r2SCAN+rVV10 predicts that OsSbS in #43 (elements: metals) has an energy of the cheapest swap of two unlike atoms of 5.62 eV.

r²SCAN gives ordered MnSb0.25As0.75 in #187 an energy of the cheapest swap of two unlike atoms of -0.13 eV.